A15 GeMo₃ by r2SCAN meta-GGA -> λ 0.47, partial λ of the lowest three phonon branches relative to λ_tot 10 %, superconducting Tc 1.2 K, anisotropic superconducting transition temperature 1.3 K, Tc^McMillan 1.4 K, Tc^AD 1.4 K; vs experiment: electron–phonon coupling constant 0.46 (A15, by McMillan's formula, disordered sample, residual resistivity about 45 uohm cm, mu*=0.1), superconducting temperature 1.43 K (A15)
HoFeGe2 [P21/m] by r2SCAN meta-GGA -> density of states at the Fermi level 0.46 per eV per atom
Mg₄Pt₄Sc₅ [#87] by r2SCAN meta-GGA -> bulk modulus B 92 GPa
AgSc₆Te₂ [#62] by r2SCAN meta-GGA -> electric field gradient (EFG) Vzz at silver nuclei 9.49 ×10²¹ V/m², asymmetry parameter of the electric field gradient at Ag 0.54
InGeF5 [Immm] by HSE06 hybrid DFT -> calculated min. direct gap 5.18 eV, calculated Eg (with SOC) 4.04 eV
Cl₅FOsRb₂ [#107] by r2SCAN+rVV10 -> formation energy relative to the convex hull 7 meV/atom, cohesive energy per atom 3.65 eV per atom, density 4.00 g/cm3, formation energy with SOC -1.682 eV per atom
LaGa₂/c-BN (110) Schottky contact by r2SCAN with HSE06 band edges (remark: this method failed its lab check) -> barrier height ΦBn 1.96 eV, barrier height ΦBp 3.82 eV
CuGePd₁₄ [#38] by r2SCAN meta-GGA -> density of states at the Fermi level 1.15 per eV per atom
cubic iron germanide by r2SCAN+SOC -> orbital magnetic moment of iron with spins along c 0.050 μ_B
GeNa₃Np₃S₈ [#166] by r2SCAN meta-GGA -> hole effective mass mh* in the (001) plane 2.7 m_e, hole mass parallel to the c-axis 6.0 m_e
vanadyl selenite [#14], at 600 K by r2SCAN+U -> phonon frequency at which cumulative κ_lat reaches 50% of the total 75 cm^-1, phonon frequency at which cumulative κ_lat reaches 90% of the total 767 cm^-1
CaCuSi [P63/mmc] by r2SCAN meta-GGA -> width of the photon-energy range with hyperbolic dispersion 0.24 eV, ⟨ε2^inter⟩ (800–2500 nm) 16
Ga₃Y₂Zn₅ [#115] by r2SCAN meta-GGA -> formation enthalpy -0.45 eV per atom
CoRh₂V [#123] by r2SCAN meta-GGA -> electric field gradient (EFG) Vzz at vanadium nuclei 0.30 ×10²¹ V/m², asymmetry parameter of the electric field gradient at V 0.00, V NQCC (absolute value) 0.381 MHz, highest V NQR frequency 0.082 MHz, electric field gradient (EFG) Vzz at cobalt nuclei 0.49 ×10²¹ V/m², asymmetry parameter of the electric field gradient at Co 0.00
GePbS₆Se₂Zr₂ [#8] by PET-OMat-S+D3(BJ) (machine-learned potential) -> mean atomic volume 22.8 A^3/atom
Al₃GaNi₄ [#123] by r2SCAN meta-GGA -> Im ε_inter at ħω = 3 eV 11, Im ε_inter at ħω = 5 eV 8.2